First-principles data

crystal & space group & theory & computed band gap [eV] \\
\hline
NpPbTlBr$_{6}$ & Cc & hybrid DFT (HSE06) & 3.22 \\